Q: What does r²SCAN give for YTiO3F (C2/m, monoclinic) (calculated at 600 K)?
A: The median group velocity of heat-carrying phonons along the direction of lowest thermal conductivity is 1.8 km/s and the median lifetime of heat-carrying phonons along the direction of lowest thermal conductivity is 4.5 ps.

Q: What does r²SCAN+rVV10 give for Ba2CaAl2As4 (C2/m, monoclinic) (calculated at 300 K)?
A: The median group velocity of heat-carrying phonons along the direction of lowest thermal conductivity is 1.5 km/s and the median lifetime of heat-carrying phonons along the direction of lowest thermal conductivity is 15 ps.

Q: What does r²SCAN give for ordered Ba0.5Ca0.5P2O6 (P2_1/c, monoclinic) (calculated at 300 K)?
A: The median group speed of heat-conducting phonon modes is 1.9 km/s.

Task: estimate the r²SCAN+rVV10 result for WSe2 (P63mc) (at 300 K).
Answer: median group velocity of heat-carrying phonons along the direction of lowest thermal conductivity 1.1 km/s and median lifetime of heat-carrying phonons along the direction of lowest thermal conductivity 98 ps

Q: What does r²SCAN+U+rVV10 give for Co3MnO8 (R-3m, rhombohedral) (calculated at 600 K)?
A: The median group velocity of heat-carrying phonons along the direction of lowest thermal conductivity is 1.4 km/s and the median lifetime of heat-carrying phonons along the direction of lowest thermal conductivity is 13 ps.

Task: estimate the r²SCAN result for MgAs2O6 (P-31m, trigonal) (calculated at 600 K).
Answer: median group velocity of heat-carrying phonons along the direction of lowest thermal conductivity 2.5 km/s and median lifetime of heat-carrying phonons along the direction of lowest thermal conductivity 5.0 ps

Q: What does r²SCAN give for Tl2Ni3Se4 (Fmmm, orthorhombic) (calculated at 300 K)?
A: The median group velocity of heat-carrying phonons along the direction of lowest thermal conductivity is 0.50 km/s and the median lifetime of heat-carrying phonons along the direction of lowest thermal conductivity is 2.6 ps.

Q: What does r²SCAN+rVV10 give for CsYSe4 (P4/nbm, tetragonal) (calculated at 600 K)?
A: The median group velocity of heat-carrying phonons along the direction of lowest thermal conductivity is 1.5 km/s and the median lifetime of heat-carrying phonons along the direction of lowest thermal conductivity is 8.7 ps.

Task: estimate the r²SCAN result for Zr3N4 (Pnma) (at 600 K).
Answer: median group velocity of heat-carrying phonons along the direction of lowest thermal conductivity 2.3 km/s and median lifetime of heat-carrying phonons along the direction of lowest thermal conductivity 3.5 ps

Q: What does r²SCAN give for K2B12H12 (Fm-3, cubic) (calculated at 300 K)?
A: The median group speed of heat-conducting phonon modes is 2.3 km/s.

Task: estimate the r²SCAN+U+rVV10 result for MnMo2O8 (P-1) (at 300 K).
Answer: median speed of heat-carrying phonons along the highest-κ direction 3.2 km/s and median heat-carrier lifetime in the most thermally conductive direction 14 ps

Q: What does r²SCAN+U give for Mo2Si4O7(PO4)4 (P-1) (at 300 K)?
A: The median group velocity of heat-carrying phonons along the direction of lowest thermal conductivity is 1.3 km/s.

Task: estimate the r²SCAN+U result for AgCr3O8 (C2/m) (at 300 K).
Answer: median group velocity of heat-carrying phonons along the direction of lowest thermal conductivity 1.3 km/s and median lifetime of heat-carrying phonons along the direction of lowest thermal conductivity 4.2 ps

Task: estimate the r²SCAN+rVV10 result for orthorhombic WTe2 (calculated at 300 K).
Answer: median speed of heat-carrying phonons along the highest-κ direction 1.9 km/s and median heat-carrier lifetime in the most thermally conductive direction 21 ps

Task: estimate the r²SCAN result for BaB2S4 (Cc) (at 300 K).
Answer: median group velocity of heat-carrying phonons along the direction of lowest thermal conductivity 2.0 km/s and median lifetime of heat-carrying phonons along the direction of lowest thermal conductivity 9.1 ps

Q: What does r²SCAN give for SrGeOS (Pbcm, orthorhombic) (calculated at 300 K)?
A: The median speed of heat-carrying phonons along the highest-κ direction is 2.1 km/s and the median heat-carrier lifetime in the most thermally conductive direction is 12 ps.